{"compound": "GaAlSe3", "space_group": "Cc", "method": "ωB97X", "calculated E_gap [eV]": 6.67}